Simulation summary

SbAsS3 (Pnma) was studied in HSE06 with spin–orbit coupling, where its undoped conductivity over relaxation time (900 K) equals 0.00011 ×10¹⁸ per Ω m s.

Within HSE06 with spin–orbit coupling, barium platinum phosphide (BaPt2P3) (P21/c) is found to have a undoped conductivity over relaxation time (third, 300 K) of 0.00017 ×10¹⁸ per Ω m s, a undoped conductivity over relaxation time (third, 600 K) of 0.038 ×10¹⁸ per Ω m s and a undoped conductivity over relaxation time (third, 900 K) of 0.31 ×10¹⁸ per Ω m s.

Within HSE06 with spin–orbit coupling, scandium iridium silicide (ScIrSi) (Pnma) is found to have a undoped conductivity over relaxation time (c, 300 K) of 39 ×10¹⁸ per Ω m s, a undoped conductivity over relaxation time (c, 600 K) of 43 ×10¹⁸ per Ω m s and a undoped conductivity over relaxation time (c, 900 K) of 48 ×10¹⁸ per Ω m s.

lanthanum zinc tin sulfide (La2ZnSnS5) (Cmc21) was studied in r2SCAN with spin–orbit coupling (remark: The undoped crystal's own electrons and holes change the coefficient by 10 μV/K or more up to 10¹⁹ per cm³ at 900 K, and the second set's often at heavier doping and lower temperature too. Those values hang on the gap, and on giving electrons and holes the same relaxation time. r2SCAN usually makes a gap too narrow. HSE06 gives these bands a gap of 1.09 eV), where its undoped conductivity over relaxation time (600 K) equals 0.0029 ×10¹⁸ per Ω m s and its undoped conductivity over relaxation time (900 K) equals 0.065 ×10¹⁸ per Ω m s.

Within r2SCAN with spin–orbit coupling, copper niobium oxide (CuNbO3) (P21/c) (remark: The undoped crystal's own electrons and holes change the coefficient by 10 μV/K or more up to 10¹⁸ per cm³ at 600 K and up to 10²⁰ at 900 K, and the second set's often at heavier doping and lower temperature too. Those values, of which some even have their sign reversed, hang on the gap, and on giving electrons and holes the same relaxation time. r2SCAN usually makes a gap too narrow. HSE06 gives these bands a gap of 1.80 eV) is found to have a undoped conductivity over relaxation time (600 K) of 0.0056 ×10¹⁸ per Ω m s and a undoped conductivity over relaxation time (900 K) of 0.15 ×10¹⁸ per Ω m s.

silver bismuth indium sulfide (AgBiIn4S8) (R3m) was studied in HSE06 with spin–orbit coupling, where its undoped conductivity over relaxation time (600 K) equals 0.017 ×10¹⁸ per Ω m s and its undoped conductivity over relaxation time (900 K) equals 0.22 ×10¹⁸ per Ω m s.

copper cadmium indium sulfide (CuCd2InS4) (I-42m) was studied in HSE06 with spin–orbit coupling, where its undoped conductivity over relaxation time (a, 900 K) equals 0.00091 ×10¹⁸ per Ω m s and its undoped conductivity over relaxation time (c, 900 K) equals 0.00087 ×10¹⁸ per Ω m s.

magnesium zirconium titanium nitride (Mg3Zr2TiN6) (C2/m) was studied in HSE06 with spin–orbit coupling, where its undoped conductivity over relaxation time (900 K) equals 0.00025 ×10¹⁸ per Ω m s.

Within r2SCAN with spin–orbit coupling, BiSbTe3 (P21/m) (remark: The undoped crystal's own electrons and holes change the coefficient by 10 μV/K or more up to 10¹⁸ per cm³ at 300 K, up to 10²⁰ at 600 K and up to 10²⁰ at 900 K, and the second set's often at heavier doping and lower temperature too. Those values, of which some even have their sign reversed, hang on the gap, and on giving electrons and holes the same relaxation time. r2SCAN usually makes a gap too narrow. HSE06 gives these bands a gap of 0.33 eV) is found to have a undoped conductivity over relaxation time (300 K) of 0.048 ×10¹⁸ per Ω m s, a undoped conductivity over relaxation time (600 K) of 1.2 ×10¹⁸ per Ω m s and a undoped conductivity over relaxation time (900 K) of 4.0 ×10¹⁸ per Ω m s.

AuScSnTe3 (P21/m) was studied in r2SCAN with spin–orbit coupling (remark: The undoped crystal's own electrons and holes change the coefficient by 10 μV/K or more up to 10¹⁹ per cm³ at 600 K and up to 10²⁰ at 900 K, and the second set's often at heavier doping and lower temperature too. Those values hang on the gap, and on giving electrons and holes the same relaxation time. r2SCAN usually makes a gap too narrow. HSE06 gives these bands a gap of 0.54 eV), where its undoped conductivity over relaxation time (third, 300 K) equals 0.0057 ×10¹⁸ per Ω m s, its undoped conductivity over relaxation time (third, 600 K) equals 0.30 ×10¹⁸ per Ω m s and its undoped conductivity over relaxation time (third, 900 K) equals 1.5 ×10¹⁸ per Ω m s.

Within r2SCAN with spin–orbit coupling, half-Heusler ThNiSn (remark: The undoped crystal's own electrons and holes change the coefficient by 10 μV/K or more up to 10¹⁹ per cm³ at 300 K, up to 10²⁰ at 600 K and up to 10²⁰ at 900 K, and the second set's often at heavier doping and lower temperature too. Those values, of which some even have their sign reversed, hang on the gap, and on giving electrons and holes the same relaxation time. HSE06 gives these bands a gap of 0.20 eV) is found to have a undoped conductivity over relaxation time (300 K) of 0.26 ×10¹⁸ per Ω m s, a undoped conductivity over relaxation time (600 K) of 2.9 ×10¹⁸ per Ω m s and a undoped conductivity over relaxation time (900 K) of 8.7 ×10¹⁸ per Ω m s.

Within HSE06 with spin–orbit coupling, CaRh2Ge2 (I4/mmm) is found to have a undoped conductivity over relaxation time (300 K) of 480 ×10¹⁸ per Ω m s, a undoped conductivity over relaxation time (600 K) of 480 ×10¹⁸ per Ω m s and a undoped conductivity over relaxation time (900 K) of 480 ×10¹⁸ per Ω m s.

SrCuSeF (P4/nmm) was studied in r2SCAN with spin–orbit coupling, where its undoped conductivity over relaxation time (900 K) equals 0.00018 ×10¹⁸ per Ω m s.

orthorhombic CuS (Cmcm) was studied in r2SCAN with spin–orbit coupling (remark: The undoped crystal's own electrons and holes change the coefficient by 10 μV/K or more up to 10²¹ per cm³ at 300 K, up to 10²¹ at 600 K and up to 10²¹ at 900 K, and the second set's often at heavier doping and lower temperature too. Those values hang on the overlap, and on giving electrons and holes the same relaxation time. r2SCAN can close a real gap. HSE06 gives these bands no gap), where its undoped conductivity over relaxation time (300 K) equals 230 ×10¹⁸ per Ω m s, its undoped conductivity over relaxation time (600 K) equals 230 ×10¹⁸ per Ω m s and its undoped conductivity over relaxation time (900 K) equals 230 ×10¹⁸ per Ω m s.

indium telluride (In2Te5) (I4/m) was studied in r2SCAN with spin–orbit coupling (remark: The undoped crystal's own electrons and holes change the coefficient by 10 μV/K or more up to 10¹⁸ per cm³ at 900 K, and the second set's often at heavier doping and lower temperature too. Those values hang on the gap, and on giving electrons and holes the same relaxation time. r2SCAN usually makes a gap too narrow. HSE06 gives these bands a gap of 1.45 eV), where its undoped conductivity over relaxation time (600 K) equals 0.00021 ×10¹⁸ per Ω m s and its undoped conductivity over relaxation time (900 K) equals 0.017 ×10¹⁸ per Ω m s.

sodium barium palladium hydride (NaBaPdH3) (P63/mmc) was studied in r2SCAN with spin–orbit coupling, where its undoped conductivity over relaxation time (a, 900 K) equals 0.00014 ×10¹⁸ per Ω m s and its undoped conductivity over relaxation time (c, 900 K) equals 0.00039 ×10¹⁸ per Ω m s.

SrYCuTeS2 (Cmcm) was studied in r2SCAN with spin–orbit coupling (remark: The undoped crystal's own electrons and holes change the coefficient by 10 μV/K or more up to 10¹⁸ per cm³ at 900 K, and the second set's often at heavier doping and lower temperature too. Those values hang on the gap, and on giving electrons and holes the same relaxation time. r2SCAN usually makes a gap too narrow. HSE06 gives these bands a gap of 1.42 eV), where its undoped conductivity over relaxation time (600 K) equals 0.00069 ×10¹⁸ per Ω m s and its undoped conductivity over relaxation time (900 K) equals 0.025 ×10¹⁸ per Ω m s.

SnTeSe4 (P2/m) was studied in r2SCAN with spin–orbit coupling (remark: The undoped crystal's own electrons and holes change the coefficient by 10 μV/K or more up to 10²⁰ per cm³ at 300 K, up to 10²⁰ at 600 K and up to 10²¹ at 900 K, and the second set's often at heavier doping and lower temperature too. Those values hang on the overlap, and on giving electrons and holes the same relaxation time. r2SCAN can close a real gap. HSE06 gives these bands a gap of 0.22 eV), where its undoped conductivity over relaxation time (third, 300 K) equals 2.0 ×10¹⁸ per Ω m s, its undoped conductivity over relaxation time (third, 600 K) equals 4.7 ×10¹⁸ per Ω m s and its undoped conductivity over relaxation time (third, 900 K) equals 8.1 ×10¹⁸ per Ω m s.